Crystal	Symmetry	Method	Result
KGd(CO3)2	C2/c, No. 15	r2SCAN+rVV10	cell volume V (40 atoms) 522.8 Å³
MnGaO3	P63/mmc, No. 194	DFT (PBEsol)	cell volume (10 atoms) 103.7 Å³
MgVF6	C2/m, No. 12	DFT (PBEsol)	unit cell volume 644.8 Å³; number of formula units Z 6
AlN	-	r2SCAN+D4	cell volume V (4 atoms) 41.28 Å³
Zr2PbSiO8	I-4m2	DFT (PBEsol)	unit cell volume (24 atoms) 298.4 Å³; volume per atom 12.43 Å³
HgGa2Te2Se2	P1, No. 1	PET-OMAD-S (machine-learned potential)	volume of the conventional unit cell 198.5 Å³; number of formula units Z 1
ZrN	P63/mmc, No. 194	DFT (PBEsol)	cell volume V (4 atoms) 49.13 Å³; volume per atom 12.28 Å³
Ga4Sb3Se4	P312, No. 149	r2SCAN+rVV10	unit cell volume (22 atoms) 646.6 Å³; volume per atom 29.39 Å³
YNi4In	Cmmm, No. 65	DFT (r2SCAN)	conventional cell volume (Z = 2) 180.0 Å³; volume per atom 15.00 Å³
CuZrF6	I4/m	DFT (r2SCAN)	unit cell volume (16 atoms) 252.8 Å³
NaSc(SeO3)2	Pnma, No. 62	RPBE	cell volume V (Z = 4) 639.2 Å³
Ga3SiCN3	Pm, No. 6	DFT (r2SCAN)	unit-cell volume 89.44 Å³; number of formula units Z 1